According to DFT (PBEsol), HfNi$_{4}$Al$_{3}$ (P4/mmm, no. 123) has a density of states within about 0.4 eV of the Fermi energy of 0.529 states/eV per atom. According to HSE06 hybrid DFT, Ti$_{12}$Cu$_{3}$Ni (I4/mmm, no. 139) (uniaxial strain ∥ [110]: +1%) has a density of states within about 0.4 eV of the Fermi energy of 0.703 states/eV per atom, a strain-induced change in total energy of 0.628 meV atom⁻¹ and a σ (uniaxial, tension positive) of 1.269 GPa. At the DFT-LDA level, Nb$_{3}$Ge$_{2}$Sn (P3m1, no. 156) shows a density of states within about 0.4 eV of the Fermi energy of 0.865 states/eV per atom. At the rev-vdW-DF2 level, CaNi$_{4}$O$_{8}$ (R$\bar{3}$m, no. 166) shows a density of states within about 0.4 eV of the Fermi energy of 0.620 states/eV per atom, a spin polarization near the Fermi level of 36.75 % and a largest on-site spin moment of 1.141 μB. According to r2SCAN meta-GGA, Al$_{2}$PN (P4/mmm, no. 123) has a density of states within about 0.4 eV of the Fermi energy of 0.143 states/eV per atom and a mixing energy relative to AlN and AlP in the Fm$\bar{3}$m structure of 648.4 meV atom⁻¹. At the r2SCAN meta-GGA level, NbCr$_{3}$C$_{4}$ (Pm$\bar{3}$m, no. 221) shows a density of states within about 0.4 eV of the Fermi energy of 0.550 states/eV per atom, a spin polarization near the Fermi level of 76.82 %, a highest Γ-point phonon frequency of the simulation cell of 665.8 cm-1 and a largest on-site spin moment of 2.246 μB. At the r²SCAN+SOC level, the Ge$_{Sb}$ defect in Y$_{2}$Sc$_{2}$CSb$_{2}$ (I4/mmm, no. 139) (1 of 10 replaced) shows a density of states within about 0.4 eV of the Fermi energy of 0.691 states/eV per atom. At the DFT-LDA level, the neutral V$_{Cu}$ defect (11-fold site) in TiCu$_{2}$Al$_{3}$ (Pm, no. 6) (24-site supercell) shows a density of states within about 0.4 eV of the Fermi energy of 0.469 states/eV per atom. According to HSE12, IrRhNi$_{2}$ (I$\bar{4}$m2, no. 119) has a density of states within about 0.4 eV of the Fermi energy of 0.616 states/eV per atom. At the vdW-DF level, Hf$_{3}$Nb$_{5}$Ru$_{4}$ (I4/mmm, no. 139) (uniaxial strain ∥ [001]: -1%) shows a density of states within about 0.4 eV of the Fermi energy of 0.838 states/eV per atom. At the r2SCAN meta-GGA level, the Au$_{Mo}$ defect in ZrMoSi (Pnma, no. 62) (with 25% gold) shows a density of states within about 0.4 eV of the Fermi energy of 0.508 states/eV per atom. At the DFT (PBEsol) level, Cs$_{2}$NbF$_{4}$ (I4/mmm, no. 139) (same cell size and shape as Cs$_{2}$VF$_{4}$) shows a density of states within about 0.4 eV of the Fermi energy of 0.662 states/eV per atom and a highest Γ-point phonon frequency of the simulation cell of 521.2 cm-1. According to DFT-LDA, Be$_{2}$Hf (Cmmm, no. 65) has a density of states within about 0.4 eV of the Fermi energy of 0.604 states/eV per atom. At the r2SCAN meta-GGA level, Ca$_{2}$PtRhSi$_{2}$ (P2$_{1}$/m, no. 11) (ε$_{biax}$ = -0.75% in the (001) plane) shows a density of states within about 0.4 eV of the Fermi energy of 0.512 states/eV per atom, a strain-induced change in total energy of 0.985 meV atom⁻¹ and a half-trace of the in-plane stress tensor (compression negative) of -0.969 GPa. At the r2SCAN meta-GGA level, the neutral V$_{Pt}$ defect (site 4 of 4) in Sc$_{2}$Pt$_{9}$Zn (P4/mmm, no. 123) (24-site supercell) shows a density of states within about 0.4 eV of the Fermi energy of 0.634 states/eV per atom. According to HSE06 hybrid DFT, Zr$_{6}$AlC$_{4}$ (P2$_{1}$/m, no. 11) has a density of states within about 0.4 eV of the Fermi energy of 0.284 states/eV per atom. According to DFT-LDA, TaNbCr$_{3}$Co (P2/m, no. 10) (1:1 superlattice) has a density of states within about 0.4 eV of the Fermi energy of 1.328 states/eV per atom and a largest on-site spin moment of 0.009 μB. At the DFT (PBEsol) level, Sc$_{3}$Zn$_{4}$Si$_{4}$ (Immm, no. 71) (-3.6% [010] uniaxial strain, lateral dimensions fixed) shows a density of states within about 0.4 eV of the Fermi energy of 0.416 states/eV per atom, a strain-induced change in total energy of 12.75 meV atom⁻¹ and a σ (uniaxial, tension positive) of -7.176 GPa. At the DFT (PBEsol) level, Sr$_{4}$RhAu (P4/mmm, no. 123) (1:1 superlattice) shows a density of states within about 0.4 eV of the Fermi energy of 0.429 states/eV per atom. At the HSE06 hybrid DFT level, La substituting for Ba in BaIrCu (C2/m) (1 in 12) shows a density of states within about 0.4 eV of the Fermi energy of 0.289 states/eV per atom. At the WC level, Mg$_{2}$Nb$_{3}$O$_{8}$ (C2/m, no. 12) (remark: doubtful: a missing or small moment may come from starting with too little spin, or none) shows a density of states within about 0.4 eV of the Fermi energy of 0.293 states/eV per atom. According to r2SCAN meta-GGA, IrRhCoAl3 (Pmm2) has a density of states within about 0.4 eV of the Fermi energy of 0.266 states/eV per atom, a spin polarization near the Fermi level of 40.38 % and a largest on-site spin moment of 0.852 μB. According to DFT-LDA, Ga substituting for Rh in Ti2Rh (I4/mmm) (1 in 9) has a density of states within about 0.4 eV of the Fermi energy of 0.644 states/eV per atom. According to DFT (PBEsol), Ni$_{5}$Si (Pmmn, no. 59) (nonmagnetic calculation) has a density of states within about 0.4 eV of the Fermi energy of 1.251 states/eV per atom and an energy with respect to the ferromagnetically initialized state of 0.10 meV per Ni atom.